DFT results

1. LaCuSn (space group P6₃mc, hexagonal): DFT (r2SCAN) (remark: doubtful: this method may have relaxed the cell to another structure than the given one) softest optical mode frequency at q = 0 (negative if unstable) 24.75 cm^-1
2. Au2Al2SSe3 (space group C2): hybrid DFT (HSE06) softest optical mode frequency at q = 0 (negative if unstable) 37.61 cm^-1